First-principles data

Q: What does r2SCAN give for Rh3Ca5 (P63/mcm)?
A: The cell volume V (16 atoms) is 382.6 Å³.